{"formula": "Mg1 Ni1 Zn2", "sg": "Fm-3m, cubic", "xc": "DFT (r2SCAN)", "conventional cell volume [Å³]": 217.9, "number of formula units Z": 4, "volume per atom [Å³]": 13.62}
{"formula": "Ca1 Hf1 O3", "sg": "R3c, rhombohedral", "xc": "DFT (LDA)", "cell volume V (hexagonal axes, Z = 6) [Å³]": 369.5}
{"formula": "Ba1 Ga2 H2", "sg": "P-3m1, trigonal", "xc": "HSEsol", "unit cell volume (5 atoms) [Å³]": 83.87}
{"formula": "Hg3 S2 Se1", "sg": "Cm, monoclinic", "xc": "DFT (PBEsol)", "unit cell volume (Z = 4) [Å³]": 635.3}
{"formula": "Zn3CdTe4", "sg": "P-43m", "xc": "DFT (LDA)", "volume of the unit cell [Å³]": 230.5, "number of formula units Z": 1}
{"formula": "Au2 Ni1 Sc3", "sg": "P4/mmm, tetragonal", "xc": "r²SCAN+rVV10", "unit cell volume [Å³]": 107.6, "number of formula units Z": 1, "volume per atom [Å³]": 17.93}
{"formula": "Al3 Cr1", "sg": "I4/mmm, tetragonal", "xc": "DFT (PBEsol)", "unit cell volume [Å³]": 113.1, "number of formula units Z": 2}
{"formula": "WTa3STe7", "sg": "Pm", "xc": "rev-vdW-DF2", "cell volume V [Å³]": 304.8, "number of atoms in the cell": 12}
{"formula": "RhAu", "sg": "Fddd", "xc": "DFT (r2SCAN)", "remark": "doubtful", "cell volume (Z = 8) [Å³]": 251.0}
{"formula": "Al3Bi2SbO6", "sg": "C2/m", "xc": "DFT (LDA)", "unit cell volume (Z = 2) [Å³]": 313.8}
{"formula": "Br1 I3 Na4", "sg": "Pm-3m, cubic", "xc": "DFT (PBEsol)", "unit cell volume [Å³]": 251.1, "number of formula units Z": 1}
{"formula": "Bi1 In2 S1", "sg": "Fddd, orthorhombic", "xc": "DFT (r2SCAN)", "volume of the conventional unit cell (Z = 8) [Å³]": 853.0}